HSE06 with spin–orbit coupling run on Ba2ZnSi2O7 in C2/c, holes finished: maximum power factor divided by relaxation time at room temperature = 10 ×10¹⁰ W/(m K² s), maximum power factor divided by relaxation time at 600 K = 16 ×10¹⁰ W/(m K² s), maximum power factor divided by relaxation time at 900 K = 16 ×10¹⁰ W/(m K² s)
HSE06 with spin–orbit coupling run on spinel magnesium scandium selenide, conduction electrons finished: maximum power factor divided by relaxation time at room temperature = 6.2 ×10¹⁰ W/(m K² s), maximum power factor divided by relaxation time at 600 K = 22 ×10¹⁰ W/(m K² s), maximum power factor divided by relaxation time at 900 K = 40 ×10¹⁰ W/(m K² s)
HSE06 run on CuSmBaS3 in Cmcm, No. 63, conduction electrons finished: maximum power factor divided by relaxation time at room temperature = 3.5 ×10¹⁰ W/(m K² s), maximum power factor divided by relaxation time at 600 K = 9.8 ×10¹⁰ W/(m K² s), maximum power factor divided by relaxation time at 900 K = 18 ×10¹⁰ W/(m K² s)
r2SCAN with spin–orbit coupling run on titanium disulfide (TiS2) in P63mc, No. 186, hole-type charge carriers (remark: The undoped crystal's own electrons and holes change the coefficient by 10 μV/K or more up to 10¹⁸ per cm³ at 300 K, up to 10²⁰ at 600 K and up to 10²⁰ at 900 K, and the second set's often at heavier doping and lower temperature too. Those values hang on the gap, and on giving electrons and holes the same relaxation time. r2SCAN usually makes a gap too narrow. HSE06 gives these bands a gap of 0.68 eV) finished: maximum power factor divided by relaxation time at room temperature = 10 ×10¹⁰ W/(m K² s), maximum power factor divided by relaxation time at 600 K = 29 ×10¹⁰ W/(m K² s), maximum power factor divided by relaxation time at 900 K = 52 ×10¹⁰ W/(m K² s)
r2SCAN with spin–orbit coupling run on magnesium molybdate (MgMoO4) in C2/c, No. 15, hole-type charge carriers finished: maximum power factor divided by relaxation time at room temperature = 8.9 ×10¹⁰ W/(m K² s), maximum power factor divided by relaxation time at 600 K = 16 ×10¹⁰ W/(m K² s), maximum power factor divided by relaxation time at 900 K = 23 ×10¹⁰ W/(m K² s)
HSE06 with spin–orbit coupling run on Al2SbAs in P-4m2, No. 115, conduction electrons finished: (S²σ/τ)_max at room temperature subject to abs(S) ≥ 100 μV/K = 1.7 ×10¹⁰ W/(m K² s), (S²σ/τ)_max at T = 600 K subject to abs(S) ≥ 100 μV/K = 9.9 ×10¹⁰ W/(m K² s)
r2SCAN with spin–orbit coupling run on Ca3B2S6 in C2/c, holes finished: maximum power factor divided by relaxation time at room temperature = 17 ×10¹⁰ W/(m K² s), maximum power factor divided by relaxation time at 600 K = 28 ×10¹⁰ W/(m K² s), maximum power factor divided by relaxation time at 900 K = 37 ×10¹⁰ W/(m K² s)
r2SCAN with spin–orbit coupling run on Y4O4S3 in Amm2, electrons finished: maximum power factor divided by relaxation time at room temperature = 15 ×10¹⁰ W/(m K² s), maximum power factor divided by relaxation time at 600 K = 38 ×10¹⁰ W/(m K² s), maximum power factor divided by relaxation time at 900 K = 62 ×10¹⁰ W/(m K² s)
r2SCAN with spin–orbit coupling run on cobalt phosphoselenide (CoPSe) in P21/c, No. 14, hole-type charge carriers (remark: The undoped crystal's own electrons and holes change the coefficient by 10 μV/K or more up to 10¹⁹ per cm³ at 600 K and up to 10²⁰ at 900 K, and the second set's often at heavier doping and lower temperature too. Those values hang on the gap, and on giving electrons and holes the same relaxation time. r2SCAN usually makes a gap too narrow. HSE06 gives these bands a gap of 0.92 eV) finished: maximum power factor divided by relaxation time at room temperature = 5.6 ×10¹⁰ W/(m K² s), maximum power factor divided by relaxation time at 600 K = 15 ×10¹⁰ W/(m K² s), maximum power factor divided by relaxation time at 900 K = 25 ×10¹⁰ W/(m K² s)
HSE06 with spin–orbit coupling run on BeZn3O4 in Pmn21, No. 31, hole-type charge carriers finished: maximum power factor divided by relaxation time at room temperature = 12 ×10¹⁰ W/(m K² s), maximum power factor divided by relaxation time at 600 K = 34 ×10¹⁰ W/(m K² s), maximum power factor divided by relaxation time at 900 K = 51 ×10¹⁰ W/(m K² s)
r2SCAN with spin–orbit coupling run on TlAgV2O6 in C2/c, holes (remark: The holes are so heavy that they may hop rather than move in bands, which the calculation assumes) finished: maximum power factor divided by relaxation time at room temperature = 5.5 ×10¹⁰ W/(m K² s), maximum power factor divided by relaxation time at 600 K = 4.8 ×10¹⁰ W/(m K² s), maximum power factor divided by relaxation time at 900 K = 4.3 ×10¹⁰ W/(m K² s)
HSE06 with spin–orbit coupling run on Sr2Ta2O7 in Cmcm, holes finished: maximum power factor divided by relaxation time at room temperature = 12 ×10¹⁰ W/(m K² s), maximum power factor divided by relaxation time at 600 K = 27 ×10¹⁰ W/(m K² s), maximum power factor divided by relaxation time at 900 K = 38 ×10¹⁰ W/(m K² s)
HSE06 with spin–orbit coupling run on SnGeO3 in R-3, No. 148, hole-type charge carriers finished: maximum power factor divided by relaxation time at room temperature = 3.0 ×10¹⁰ W/(m K² s), maximum power factor divided by relaxation time at 600 K = 8.1 ×10¹⁰ W/(m K² s), maximum power factor divided by relaxation time at 900 K = 15 ×10¹⁰ W/(m K² s)
r2SCAN with spin–orbit coupling run on Pt3Rb2S4 in Fmmm, No. 69, hole-type charge carriers finished: (S²σ/τ)_max at room temperature subject to abs(S) ≥ 100 μV/K = 6.9 ×10¹⁰ W/(m K² s)
HSE06 with spin–orbit coupling run on LiRb2AsO4 in Cmc21, No. 36, conduction electrons finished: maximum power factor divided by relaxation time at room temperature = 2.8 ×10¹⁰ W/(m K² s), maximum power factor divided by relaxation time at 600 K = 7.7 ×10¹⁰ W/(m K² s), maximum power factor divided by relaxation time at 900 K = 14 ×10¹⁰ W/(m K² s)
r2SCAN with spin–orbit coupling run on thorium germanate (ThGeO4) in I41/amd, No. 141, conduction electrons finished: maximum power factor divided by relaxation time at room temperature = 3.1 ×10¹⁰ W/(m K² s), maximum power factor divided by relaxation time at 600 K = 8.4 ×10¹⁰ W/(m K² s), maximum power factor divided by relaxation time at 900 K = 15 ×10¹⁰ W/(m K² s)
r2SCAN with spin–orbit coupling run on Ca4P2Te in I-42d, electrons finished: maximum power factor divided by relaxation time at room temperature = 26 ×10¹⁰ W/(m K² s), maximum power factor divided by relaxation time at 600 K = 48 ×10¹⁰ W/(m K² s), maximum power factor divided by relaxation time at 900 K = 56 ×10¹⁰ W/(m K² s)
HSE06 with spin–orbit coupling run on SnZnY in P63/mmc, No. 194, conduction electrons finished: maximum power factor divided by relaxation time at 900 K = 11 ×10¹⁰ W/(m K² s)
HSE06 with spin–orbit coupling run on Ba2CaIn2As4 in C2/m, electrons finished: maximum power factor divided by relaxation time at room temperature = 7.0 ×10¹⁰ W/(m K² s), maximum power factor divided by relaxation time at 600 K = 20 ×10¹⁰ W/(m K² s), maximum power factor divided by relaxation time at 900 K = 31 ×10¹⁰ W/(m K² s)
r2SCAN with spin–orbit coupling run on CdRb2O2 in Pbcn, No. 60, conduction electrons finished: maximum power factor divided by relaxation time at room temperature = 2.6 ×10¹⁰ W/(m K² s), maximum power factor divided by relaxation time at 600 K = 7.1 ×10¹⁰ W/(m K² s), maximum power factor divided by relaxation time at 900 K = 13 ×10¹⁰ W/(m K² s)
HSE06 with spin–orbit coupling run on monoclinic rubidium tantalate, hole-type charge carriers (remark: The holes are so heavy that they may hop rather than move in bands, which the calculation assumes) finished: maximum power factor divided by relaxation time at room temperature = 4.3 ×10¹⁰ W/(m K² s), maximum power factor divided by relaxation time at 600 K = 4.5 ×10¹⁰ W/(m K² s), maximum power factor divided by relaxation time at 900 K = 5.8 ×10¹⁰ W/(m K² s)
r2SCAN with spin–orbit coupling run on Ruddlesden-Popper Zr2Ba3S7 in I4/mmm, No. 139, hole-type charge carriers (remark: The undoped crystal's own electrons and holes change the coefficient by 10 μV/K or more up to 10¹⁸ per cm³ at 600 K and up to 10¹⁹ at 900 K, and the second set's often at heavier doping and lower temperature too. Those values, of which some even have their sign reversed, hang on the gap, and on giving electrons and holes the same relaxation time. r2SCAN usually makes a gap too narrow. HSE06 gives these bands a gap of 1.24 eV) finished: maximum power factor divided by relaxation time at room temperature = 9.9 ×10¹⁰ W/(m K² s), maximum power factor divided by relaxation time at 600 K = 27 ×10¹⁰ W/(m K² s), maximum power factor divided by relaxation time at 900 K = 42 ×10¹⁰ W/(m K² s)
HSE06 with spin–orbit coupling run on BiSiF7 in P21, electrons (remark: The electrons are so heavy that they may hop rather than move in bands, which the calculation assumes) finished: maximum power factor divided by relaxation time at room temperature = 7.1 ×10¹⁰ W/(m K² s), maximum power factor divided by relaxation time at 600 K = 11 ×10¹⁰ W/(m K² s), maximum power factor divided by relaxation time at 900 K = 13 ×10¹⁰ W/(m K² s)
r2SCAN with spin–orbit coupling run on trigonal Te in P3121, holes (remark: The undoped crystal's own electrons and holes change the coefficient by 10 μV/K or more up to 10¹⁸ per cm³ at 300 K, up to 10¹⁹ at 600 K and up to 10²⁰ at 900 K, and the second set's often at heavier doping and lower temperature too. Those values hang on the gap, and on giving electrons and holes the same relaxation time. r2SCAN usually makes a gap too narrow. HSE06 gives these bands a gap of 0.37 eV) finished: (S²σ/τ)_max at room temperature subject to abs(S) ≥ 100 μV/K = 16 ×10¹⁰ W/(m K² s)